Computed values

Within r2SCAN meta-GGA, NiCo5 [Cm] is found to have a site moments (Ni) of 0.81 μB.
Within r2SCAN+rVV10 with HSE06 band edges, the trigonal SnSe2(0001)/orthorhombic MgGeN2(100) interface is found to have a valence offset (film less substrate) of 0.885 eV and a conduction offset (film less substrate) of -2.01 eV.
The (101) surface of Pb2SnGeTe4 [Cm] was studied in r2SCAN+rVV10, where its surface energy equals 0.37 J/m2.
Within HSE06 hybrid DFT, Cu2Na3O4 [P21/c] is found to have a calculated least direct gap of 1.90 eV.
Within DFT (PBEsol), TiTa3O8 [I-42m] is found to have a density of states within about 0.4 eV of the Fermi level of 0.611 states/eV per atom, a spin polarisation near the Fermi level of 65.59 % and a largest spin moment on one atom of 0.991 μB.
CrIn3Mg2S8 [R-3m] was studied in r2SCAN meta-GGA, where its bulk modulus equals 75 GPa.
F on O's site next to Sb on Sn's site in rutile SnO2 [P42/mnm] was studied in HSE06 hybrid DFT (remark: at or just beyond a band edge in HSE06), where its transition level above valence band (+2/0) equals 2.89 eV and its transition level below conduction band (+2/0) equals -0.05 eV.
NiCo2Ge [F-43m] was studied in r2SCAN meta-GGA, where its formation energy equals -0.02 eV/atom.
Within r2SCAN+rVV10, ZnNa2Cs2As2 [R-3m] is found to have a mean electron effective mass of 0.27 m_e.
Within r2SCAN+rVV10 and r2SCAN, BiMg2SrSb [P3m1] is found to have an electron Frohlich coupling of 0.630, an electron polaron binding of 15 meV, an electron polaron mass of 0.36 m_e, a hole Frohlich coupling of 0.582, a hole polaron binding of 13 meV and a hole polaron mass of 0.44 m_e.
a (112)-oriented SrFe2P4O14 surface [P-1] (top layer O, then a half-occupied layer of O and O, from the bulk band edges) was studied in r2SCAN+U, where its surface electron affinity equals 6.08 eV.
hexagonal Na3As(10-11) grown on hexagonal SrP(10-10) was studied in r2SCAN+rVV10, where its work of separation equals 0.94 J/m², its shortest distance across equals 2.76 Å and its interface dipole equals -0.71 eV.